Within r²SCAN, monoclinic lithium erbium tungsten oxide LiErW<sub>2</sub>O<sub>8</sub> in P2/c is found to have a vibrational contribution to the free energy at 50 K of 71 meV per atom, a vibrational contribution to the free energy at 100 K of 69 meV per atom, a vibrational contribution to the free energy at 200 K of 59 meV per atom, a vibrational contribution to the free energy at 298 K of 42 meV per atom, a vibrational contribution to the free energy at 600 K of -46 meV per atom and a vibrational contribution to the free energy at 1000 K of -217 meV per atom. tetragonal europium copper phosphide Eu<sub>2</sub>Cu<sub>6</sub>P<sub>5</sub> in I4/mmm was studied in r²SCAN, where its vibrational contribution to the free energy at 50 K equals 32 meV per atom, its vibrational contribution to the free energy at 100 K equals 28 meV per atom, its vibrational contribution to the free energy at 200 K equals 8 meV per atom, its vibrational contribution to the free energy at 298 K equals -22 meV per atom, its vibrational contribution to the free energy at 600 K equals -157 meV per atom and its vibrational contribution to the free energy at 1000 K equals -396 meV per atom. tetragonal CuGa<sub>2</sub>AsS<sub>2</sub> in I-4m2 was studied in r²SCAN, where its vibrational contribution to the free energy at 50 K equals 37 meV per atom, its vibrational contribution to the free energy at 100 K equals 33 meV per atom, its vibrational contribution to the free energy at 200 K equals 16 meV per atom, its vibrational contribution to the free energy at 298 K equals -12 meV per atom, its vibrational contribution to the free energy at 600 K equals -138 meV per atom and its vibrational contribution to the free energy at 1000 K equals -363 meV per atom. Within r²SCAN, Na4Al3Ge3O12Cl in P-43n is found to have a vibrational contribution to the free energy at 50 K of 73 meV per atom, a vibrational contribution to the free energy at 100 K of 71 meV per atom, a vibrational contribution to the free energy at 200 K of 61 meV per atom, a vibrational contribution to the free energy at 298 K of 44 meV per atom, a vibrational contribution to the free energy at 600 K of -43 meV per atom and a vibrational contribution to the free energy at 1000 K of -212 meV per atom.